Calculated properties

PBEsol run on Cd4Se3Te (R3m) finished: unit cell volume (hexagonal axes) = 709.7 Å³, number of formula units Z = 3
PBEsol0 run on LiAgNaSb (P63mc) finished: conventional cell volume = 170.2 Å³, number of formula units Z = 2